ZnO(10-10) covered by Nb2C(100) by r2SCAN+rVV10 with HSE06 band edges (remark: this method failed a lab check: a barrier's change between two metals on one substrate) → electron barrier -0.07 eV, hole barrier 2.59 eV
MgMoRh6 in P4/mmm by DFT (r2SCAN) → resistivity times mean free path along worst axis 10.5 ×10⁻¹⁶ Ω m²
MnAgAuZn in F-43m by r2SCAN + spin-orbit coupling → orbital moments (spins along a, Mn) -0.013 μB, orbital moments (spins along a, Ag) 0.004 μB, orbital moments (spins along a, Au) 0.028 μB
Nb2Pt9Cu in P4/mmm by DFT (r2SCAN) → computed band gap 0.00 eV
AgPdAsO6 in P-31c by DFT (r2SCAN) → mean Bader basin volume (Ag) 13.7 Å³, mean Bader basin volume (Pd) 10.6 Å³, mean Bader basin volume (As) 6.0 Å³, mean Bader basin volume (O) 11.4 Å³
Sr2SmSbO6 in P21/c, oxygen vacancy, site 4e at 0.18 0.03 0.27 by DD-RSH-CAM (remark: further charges may be stable; 4f levels left out) → transition level above valence band (+2/0) 4.03 eV, transition level below conduction band (+2/0) 3.13 eV
SrPt2Al2 in P4/nmm by DFT (r2SCAN) → absorption of a small sphere in water (400 to 700 nm) 31 μm²/μm³, absorption of a small sphere in water (700 to 1350 nm) 4.7 μm²/μm³
Cs3LuHf2Ge3TeO16 in Cm, (110) surface plane by DFT (r2SCAN) (remark: may be polar) → surface energy 0.82 J/m2